First-principles data

Calculations on amorphous Ge14Se50Te36 with r2SCAN+rVV10 (remark: a learned potential made the glass) yield a mean Born charge (Ge) of 2.48 e, a mean Born charge (Se) of -1.06 e and a mean Born charge (Te) of 0.51 e. Calculations on In$_{26}$Al$_{6.3}$Ga$_{4.3}$Sn$_{2.8}$O$_{60.6}$ glass with r2SCAN+rVV10 (remark: a learned potential made the glass) yield a mean Born charge (Al) of 2.80 e, a mean Born charge (Ga) of 2.95 e, a mean Born charge (In) of 3.22 e, a mean Born charge (O) of -2.07 e and a mean Born charge (Sn) of 3.95 e. Calculations on amorphous (ZrO₂)₀.₇₅₇(Lu₂O₃)₀.₁₀₇(La₂O₃)₀.₀₇₇(HfO₂)₀.₀₅₉ with r2SCAN+rVV10 (remark: a learned potential made the glass) yield a mean Born charge (Hf) of 4.74 e, a mean Born charge (La) of 4.27 e, a mean Born charge (Lu) of 3.80 e, a mean Born charge (O) of -2.53 e and a mean Born charge (Zr) of 5.00 e. With r2SCAN+rVV10, we obtain for amorphous Hf76Ti24 oxide (remark: a learned potential made the glass) a mean Born charge (Hf) of 5.12 e, a mean Born charge (O) of -2.53 e and a mean Born charge (Ti) of 4.91 e. Calculations on Si$_{22.1}$B$_{11}$Al$_{2.5}$O$_{64.4}$ glass with r2SCAN+rVV10 (remark: a learned potential made the glass) yield a mean Born charge (Al) of 2.63 e, a mean Born charge (B) of 2.24 e, a mean Born charge (O) of -1.59 e and a mean Born charge (Si) of 3.23 e. With r2SCAN+rVV10, we obtain for Si$_{25.5}$Al$_{9.4}$O$_{65.1}$ glass (remark: a learned potential made the glass) a mean Born charge (Al) of 2.67 e, a mean Born charge (O) of -1.64 e and a mean Born charge (Si) of 3.20 e. Calculations on Al$_{31.2}$Si$_{7.3}$O$_{61.5}$ glass with r2SCAN+rVV10 (remark: a learned potential made the glass) yield a mean Born charge (Al) of 2.77 e, a mean Born charge (O) of -1.79 e and a mean Born charge (Si) of 3.17 e. Calculations on Si$_{22.2}$Ca$_{9.3}$Ba$_{7.4}$O$_{61.1}$ glass with r2SCAN+rVV10 (remark: a learned potential made the glass) yield a mean Born charge (Ba) of 2.62 e, a mean Born charge (Ca) of 2.34 e, a mean Born charge (O) of -1.79 e and a mean Born charge (Si) of 3.06 e. With r2SCAN+rVV10, we obtain for amorphous Sn58Zn42 oxide (remark: a learned potential made the glass) a mean Born charge (O) of -2.07 e, a mean Born charge (Sn) of 4.05 e and a mean Born charge (Zn) of 2.22 e. Calculations on Hf$_{20.2}$Zr$_{9.9}$Al$_{4.9}$Ba$_{3}$O$_{44.6}$N$_{17.3}$ glass with r2SCAN+rVV10 (remark: a learned potential made the glass) yield a mean Born charge (Al) of 2.88 e, a mean Born charge (Ba) of 2.88 e, a mean Born charge (Hf) of 4.75 e, a mean Born charge (N) of -3.06 e, a mean Born charge (O) of -2.54 e and a mean Born charge (Zr) of 4.85 e. Calculations on amorphous Zr47Al29Ta24 oxide with r2SCAN+rVV10 (remark: a learned potential made the glass) yield a mean Born charge (Al) of 3.07 e, a mean Born charge (O) of -2.38 e, a mean Born charge (Ta) of 5.84 e and a mean Born charge (Zr) of 5.09 e. Calculations on germanium-arsenic-antimony-selenium glass (25 at.% Ge, 14 at.% As, 17 at.% Sb and 44 at.% Se) with r2SCAN+rVV10 (remark: a learned potential made the glass) yield a mean Born charge (As) of -0.39 e, a mean Born charge (Ge) of 2.03 e, a mean Born charge (Sb) of 2.21 e and a mean Born charge (Se) of -1.88 e. With r2SCAN+rVV10, we obtain for Ti$_{18.6}$Ga$_{10.5}$Si$_{6}$O$_{64.9}$ glass (remark: a learned potential made the glass) a mean Born charge (Ga) of 3.27 e, a mean Born charge (O) of -2.21 e, a mean Born charge (Si) of 3.79 e and a mean Born charge (Ti) of 4.69 e. With r2SCAN+rVV10, we obtain for Hf$_{32.4}$Lu$_{7.1}$O$_{30.2}$N$_{30.2}$ glass (remark: a learned potential made the glass) a mean Born charge (Hf) of 4.81 e, a mean Born charge (Lu) of 3.78 e, a mean Born charge (N) of -3.33 e and a mean Born charge (O) of -2.72 e. With r2SCAN+rVV10, we obtain for Si$_{30.8}$Mg$_{3.8}$O$_{65.4}$ glass (remark: a learned potential made the glass) a mean Born charge (Mg) of 1.98 e, a mean Born charge (O) of -1.63 e and a mean Born charge (Si) of 3.21 e. Calculations on Si$_{0.5}$C$_{0.5}$:H glass (24 at.% H, 2.109 g/cc) with r2SCAN+rVV10 (remark: a learned potential made the glass) yield a mean Born charge (C) of -2.12 e, a mean Born charge (H) of -0.32 e and a mean Born charge (Si) of 2.33 e. With r2SCAN+rVV10, we obtain for arsenic-antimony-selenium glass (48 at.% As, 14 at.% Sb and 38 at.% Se) (remark: a learned potential made the glass) a mean Born charge (As) of 0.50 e, a mean Born charge (Sb) of 2.70 e and a mean Born charge (Se) of -1.64 e. Calculations on Zr$_{20.4}$Y$_{7.3}$Ti$_{6.9}$O$_{65.5}$ glass with r2SCAN+rVV10 (remark: a learned potential made the glass) yield a mean Born charge (O) of -2.56 e, a mean Born charge (Ti) of 4.75 e, a mean Born charge (Y) of 3.99 e and a mean Born charge (Zr) of 5.17 e. With r2SCAN+rVV10, we obtain for Si$_{29}$B$_{9.4}$Mg$_{4.3}$O$_{18.9}$N$_{38.4}$ glass (remark: a learned potential made the glass) a mean Born charge (B) of 2.08 e, a mean Born charge (Mg) of 2.09 e, a mean Born charge (N) of -2.23 e, a mean Born charge (O) of -1.91 e and a mean Born charge (Si) of 3.22 e. Calculations on germanium-silicon-tellurium glass (24 at.% Ge, 36 at.% Si and 40 at.% Te) with r2SCAN+rVV10 (remark: a learned potential made the glass) yield a mean Born charge (Ge) of 1.02 e, a mean Born charge (Si) of 0.75 e and a mean Born charge (Te) of -1.29 e. Calculations on Zn$_{27.5}$Ge$_{12.9}$In$_{2.6}$O$_{57.1}$ glass with r2SCAN+rVV10 (remark: a learned potential made the glass) yield a mean Born charge (Ge) of 3.43 e, a mean Born charge (In) of 3.23 e, a mean Born charge (O) of -1.95 e and a mean Born charge (Zn) of 2.16 e. With r2SCAN+rVV10, we obtain for amorphous Zn73Al27 oxide (remark: a learned potential made the glass) a mean Born charge (Al) of 2.66 e, a mean Born charge (O) of -1.94 e and a mean Born charge (Zn) of 2.04 e. With r2SCAN+rVV10, we obtain for Si$_{17.5}$Ca$_{15.9}$Al$_{6.3}$O$_{60.3}$ glass (remark: a learned potential made the glass) a mean Born charge (Al) of 2.60 e, a mean Born charge (Ca) of 2.36 e, a mean Born charge (O) of -1.76 e and a mean Born charge (Si) of 3.00 e. Calculations on Si$_{0.443}$C$_{0.139}$N$_{0.418}$:H glass (21 at.% H, 2.278 g/cc) with r2SCAN+rVV10 (remark: a learned potential made the glass) yield a mean Born charge (C) of -1.65 e, a mean Born charge (H) of -0.10 e, a mean Born charge (N) of -2.38 e and a mean Born charge (Si) of 2.81 e. Calculations on antimony-selenium-sulfur glass (15 at.% Sb, 51 at.% Se and 34 at.% S) with r2SCAN+rVV10 (remark: a learned potential made the glass) yield a mean Born charge (S) of -0.69 e, a mean Born charge (Sb) of 2.97 e and a mean Born charge (Se) of -0.35 e. With r2SCAN+rVV10, we obtain for amorphous Nb39La37Ti24 oxide (remark: a learned potential made the glass) a mean Born charge (La) of 4.45 e, a mean Born charge (Nb) of 5.74 e, a mean Born charge (O) of -2.50 e and a mean Born charge (Ti) of 4.72 e. With r2SCAN+rVV10, we obtain for an amorphous solid of 65.0% TeO2, 15.0% Li2O, 20.0% ZnO by moles (remark: a learned potential made the glass) a mean Born charge (Li) of 1.13 e, a mean Born charge (O) of -1.96 e, a mean Born charge (Te) of 3.74 e and a mean Born charge (Zn) of 2.29 e. With r2SCAN+rVV10, we obtain for arsenic-antimony-sulfur glass (29 at.% As, 33 at.% Sb and 38 at.% S) (remark: a learned potential made the glass) a mean Born charge (As) of -0.01 e, a mean Born charge (S) of -2.13 e and a mean Born charge (Sb) of 2.46 e.